Within HISS+SOC, Cd5ZnSeS3Te2 in Cm is found to have a volume of the unit cell (24 atoms) of 663.2 Å³.

Within r²SCAN, Cu2InGa2 in P63/mmc is found to have a cell volume V (10 atoms) of 170.0 Å³.